## La₂NiIr₄As₃ (lanthanum nickel iridium arsenide) (P4̄m2, #115)
r2SCAN results
electrons per atom (filled shells, La 5d): 2.3
band centre from the Fermi level (filled shells, La 5d): -3.07 eV
electrons per atom (filled shells, La 4f): 0.2
band centre from the Fermi level (filled shells, La 4f): -2.14 eV
electrons per atom (filled shells, Ni 3d): 8.8
band centre from the Fermi level (filled shells, Ni 3d): -1.95 eV

## C28H29ClCuN3O4 (P1)
r2SCAN+rVV10 results
electrons per atom (filled shells, C 2p): 2.8
band centre from the valence band top (filled shells, C 2p): -5.68 eV
electrons per atom (filled shells, O 2p): 4.7
band centre from the valence band top (filled shells, O 2p): -4.31 eV
electrons per atom (filled shells, Cl 3p): 1.4
band centre from the valence band top (filled shells, Cl 3p): -8.87 eV

## Ti₅Pt₃ intermetallic (P6₃/mcm, #193)
r2SCAN results
electrons per atom (filled shells, Ti 3d): 2.9
band centre from the Fermi level (filled shells, Ti 3d): -1.84 eV
electrons per atom (filled shells, Pt 5d): 8.8
band centre from the Fermi level (filled shells, Pt 5d): -4.31 eV

## ThPd6Pb (P4/mmm)
r2SCAN results
electrons per atom (filled shells, Pb 6s): 1.6
band centre from the Fermi level (filled shells, Pb 6s): -8.95 eV
electrons per atom (filled shells, Pb 6p): 2.3
band centre from the Fermi level (filled shells, Pb 6p): -4.07 eV

## Ba₂Ag₃Ge (barium silver germanide) (Pmm2, #25)
r2SCAN results
electrons per atom (filled shells, Ge 4p): 3.8
band centre from the Fermi level (filled shells, Ge 4p): -1.59 eV

## C₃₄H₃₀N₄O₂ (P1̄, #2)
r2SCAN+rVV10 results
electrons per atom (filled shells, C 2p): 2.8
band centre from the valence band top (filled shells, C 2p): -4.85 eV
electrons per atom (filled shells, H 1s): 0.7
band centre from the valence band top (filled shells, H 1s): -5.95 eV
electrons per atom (filled shells, O 2p): 4.7
band centre from the valence band top (filled shells, O 2p): -4.52 eV

## UAl₃C₃ (uranium aluminum carbide) (P6₃/mmc, #194)
r2SCAN results
electrons per atom (filled shells, U 6d): 2.6
electrons per atom (filled shells, U 5f): 2.9
band centre from the Fermi level (filled shells, U 5f): -1.00 eV
electrons per atom (filled shells, Al 3p): 1.5
electrons per atom (filled shells, C 2p): 3.6
band centre from the Fermi level (filled shells, C 2p): -3.68 eV

## vanadium ditelluride (P6̄m2, #187)
r2SCAN+rVV10 results
electrons per atom (filled shells, V 3d): 3.9
band centre from the Fermi level (filled shells, V 3d): -1.81 eV
electrons per atom (filled shells, Te 5s): 1.9
band centre from the Fermi level (filled shells, Te 5s): -11.26 eV
electrons per atom (filled shells, Te 5p): 4.3
band centre from the Fermi level (filled shells, Te 5p): -2.90 eV